First-principles data

Calculations on the sodium magnesium bismuth arsenide Na₂Mg₂BiAs (P4mm, no. 99) with HSE06 hybrid DFT yield a calculated minimum direct band gap of 0.92 eV, a calculated energy gap including spin-orbit interaction of 0.47 eV and a calculated minimum direct band gap with spin-orbit coupling of 0.47 eV.
With r2SCAN meta-GGA, we obtain for Li₄Ga₃Si₃O₁₂Br sodalite a calculated minimum direct band gap of 4.76 eV.
Calculations on K7SrAl8O15N (P-1) with HSE06 hybrid DFT yield a calculated minimum direct band gap of 3.81 eV and a calculated energy gap including spin-orbit interaction of 3.81 eV.
With r2SCAN meta-GGA, we obtain for AgCuZnSiTe4 (I-4) a calculated minimum direct band gap of 1.06 eV.
Calculations on cubic barium stannate (Pm-3m, no. 221) with HSE06+D3 yield a calculated minimum direct band gap of 3.39 eV. In experiments on BaSnO3 (Pm-3m), the smallest direct gap is 3.5 eV (cubic perovskite, approximate).
Calculations on high-temperature Ru₂Ge₃ with HSE06 hybrid DFT yield a calculated minimum direct band gap of 0.77 eV, a crystal density of 9.28 g/cm^3 and an E_hull (compound itself excluded from the hull) of -85 meV atom⁻¹. Experimentally, it has a band gap of 0.34 eV (tetragonal high-temperature phase, high-temperature phase, gap derived from resistivity, resistivity vs temperature). Experimentally, Ru2Ge3 (orthorhombic, Pbcn) has a density of 9.23 g/cm³.
With HSE06 hybrid DFT, we obtain for TlSeO2F (P21/m) a calculated minimum direct band gap of 3.88 eV, a calculated energy gap including spin-orbit interaction of 3.72 eV and a calculated minimum direct band gap with spin-orbit coupling of 3.85 eV.
With HSE06+D3, we obtain for ordered In₀.₂₅Al₀.₇₅Sb (Pmn2₁, no. 31) a calculated minimum direct band gap of 1.50 eV, a calculated energy gap including spin-orbit interaction of 1.19 eV, a crystal density of 4.84 g/cm^3 and an E_hull (compound itself excluded from the hull) of 9 meV atom⁻¹.